crystal & symmetry & system & method & remark & enthalpy of formation [eV/atom] & experiment \\
\hline
scheelite-type ZnCaF4 & - & - & PBE0 & - & -3.29 & - \\
Al8Cu4Tm & I4/mmm & - & r2SCAN meta-GGA & - & -0.33 & - \\
Al3GaAu6 & P2_1/m & - & r2SCAN meta-GGA & - & -0.28 & - \\
TlAgCu2F8 & I422 & - & r2SCAN meta-GGA & - & -1.79 & - \\
HgPrCsSe3 & Cmcm & - & HSEsol & - & -1.44 & - \\
In2SrTlBr5 & Cmc2_1 & - & r2SCAN+rVV10 & - & -1.26 & - \\
ZnSiP2 & Pna2_1 & - & HSE06 hybrid DFT & - & -0.37 & ZnSiP2 (I-42d): formation enthalpy = -123.9 kJ/mol, or -0.321 eV/atom \\
InHgCuTe3 & I-42d & - & r2SCAN+rVV10 & - & -0.27 & - \\
wurtz-stannite HgAg2GeS4 & Pmn2_1 & - & MACE-MPA-0+D3(BJ) (machine-learned potential) & - & -0.28 & - \\
C20H10BF2N3S4 & P-1 & - & r2SCAN+rVV10 & - & -0.14 & - \\
Al3In4Sb7 & R3m & ordered R3m structure with 14% unlike-atom pairs & PET-OMat-S (machine-learned potential) & - & -0.11 & - \\
YAgCuGa & F-43m & - & HSE06 hybrid DFT & doubtful: it includes the strain energy of another functional's geometry & -0.35 & - \\